Simulation summary

compound & symmetry & system & method & remark & result \\
\hline
chalcopyrite copper aluminum diselenide & - & Ru dopant on an Al site, 1 of 10 replaced & GGA-PBEsol & - & net magnetic moment of the simulation cell (spin only) 1 μ_B; max. atomic spin moment m_s 0.574 μ_B \\
SrVS3(100) & Cmc21, no. 36 & - & r2SCAN meta-GGA & - & surface ionization potential 4.91 eV \\
Ra4Cu2Sc2O9 & Fmmm, no. 69 & - & r2SCAN+U & - & modulus of the Cu atomic spin moment with SO coupling 0.43 μ_B \\
K5BiO5 & C2 & - & r2SCAN meta-GGA & - & band gap E_g neglecting spin-orbit coupling (r2SCAN) 1.45 eV \\
SrAu2Ge2 & P4/nmm, no. 129 & - & r2SCAN meta-GGA & - & ⟨V_Bader⟩(Sr) 18.8 Å³; ⟨V_Bader⟩(Au) 25.2 Å³; ⟨V_Bader⟩(Ge) 19.2 Å³ \\
CsKNpF6 & P-31c & - & r2SCAN+U & - & shortest Np–F bond length 2.17 Å; shortest K–F bond length 2.66 Å; shortest Cs–F bond length 3.03 Å \\
CuZrF6 & P-1 & - & r2SCAN meta-GGA & - & shortest Cu–F bond length 1.92 Å; shortest Zr–F bond length 1.98 Å \\
SrVO3 & P21/m, no. 11 & absolute temperature 300 K & r2SCAN+U & - & third- to second-order force ratio F_3/F_2 in percent at classical thermal displacements 16; percentage share of four-phonon interactions in the scattering of heat-conducting phonons 8; percentage contribution of tunneling to thermal conductivity 7 \\
Fe8C(110) & I4/mmm, no. 139 & - & r2SCAN meta-GGA & - & surface energy σ 2.40 J m⁻² \\
amorphous hafnium yttrium oxide (Hf0.9Y0.1O1.95) & - & - & r2SCAN+rVV10 & a learned potential made the glass & harmonic c_V at 500 K 0.328 J g⁻¹ K⁻¹; harmonic c_V at 600 K 0.339 J g⁻¹ K⁻¹ \\
double perovskite NaCa2IO6 & - & electrons as charge carriers & HSE06 with spin–orbit coupling & - & S (600 K, doping 1e+18 cm⁻³) -532 μV K⁻¹; S (600 K, doping 1e+19 cm⁻³) -335 μV K⁻¹; S (600 K, doping 1e+20 cm⁻³) -154 μV K⁻¹; S (600 K, doping 1e+21 cm⁻³) -42 μV K⁻¹ \\
LiBeN & P21/c, no. 14 & O dopant on a N site, in the growth limit that most favours this defect & r2SCAN with HSE06 band edges & - & E_f(q = +1, E_F = E_VBM) -1.96 eV \\
Tl2SbCl5 & C2, no. 5 & - & r2SCAN+rVV10 & - & ⟨V_Bader⟩(Tl) 33.5 Å³; ⟨V_Bader⟩(Sb) 20.0 Å³; ⟨V_Bader⟩(Cl) 31.9 Å³ \\
hafnium trisulfide (HfS3) & P21/m, no. 11 & +4.5% uniaxial strain parallel to [010] & PET-OMat-S+D3(BJ) (machine-learned potential) & - & elastic strain energy 16.66 meV atom⁻¹; tension-positive uniaxial stress 5.858 GPa \\
delta-Pd2Al3 & P-3m1, no. 164 & at a pressure of 4.5 GPa & DFT-LDA & - & lowest zone-center optical phonon frequency (negative if imaginary) 159.1 cm⁻¹ \\
Na2Cu3Ge4O12 & P-1 & - & r2SCAN+U & - & EFG V_zz (Na) -0.86 ×10²¹ V/m²; Na quadrupolar asymmetry parameter η_Q 0.86; unsigned quadrupole coupling constant (QCC) of Na 2.16 MHz; highest pure quadrupole resonance frequency of sodium 1.20 MHz \\
ZrHf2CN2 & Imm2 & - & SOGGA & - & formation enthalpy -1.70 eV per atom \\
KSb2(PO4)(SO4)2 & P-1, no. 2 & - & r2SCAN meta-GGA & - & P 3p orbital occupancy per atom 1.1; occupied P 3p band center relative to the valence band maximum -5.89 eV; S 3p orbital occupancy per atom 1.2; occupied S 3p band center relative to the valence band maximum -6.29 eV; O 2p orbital occupancy per atom 4.9; occupied O 2p band center relative to the valence band maximum -3.28 eV \\
HfTaW14 & Cmmm, no. 65 & - & r2SCAN meta-GGA & - & closest W–W contact distance 2.71 Å; shortest Hf–W bond length 2.76 Å; shortest Ta–W bond length 2.76 Å \\
Sr16Cu7CoO28 & P1, no. 1 & - & r2SCAN+U & - & ρ 5.41 g/cm³; energy above the convex hull of competing phases 7 meV atom⁻¹ \\
Sc9MgHf2 & P4/mmm, no. 123 & - & r2SCAN meta-GGA & - & closest Sc–Sc contact distance 3.14 Å; shortest Sc–Hf bond length 3.19 Å; shortest Sc–Mg bond length 3.26 Å \\
BiSc(PO4)2 & P-3m1 & - & r2SCAN meta-GGA & - & electron effective mass m* 2.00 m0 \\
AlAs3Te6 & Cm & - & HSEsol & - & mean atomic volume 27.9 A^3/atom \\
CdSn3O4 & P4mm, no. 99 & - & r2SCAN+rVV10 & - & ρ 6.595 g/cm³; mean NN distance 2.194 Å; a 3.818 Å; length of lattice vector c 18.40 Å; ⟨d⟩ from the Cd site to its 4 NNs 2.225 Å \\